Calculated properties

Q: What does PBEsol+DMFT at 600 K with no U on the anions give for F5NiRb2 in P4/mmm, No. 123 (double counting: following, kelvin: 600)?
A: The relative DMFT spectral weight of the magnetic ions at the poorer gap edge (taken as 0 for no gap or a gap set by a wide band) is 0.0 %.

Task: estimate the PBE+SOC result for a 2D sheet of OSn (+0.8% in-plane uniaxial strain perpendicular to the shortest lattice vector).
Answer: computed bandgap 3.06 eV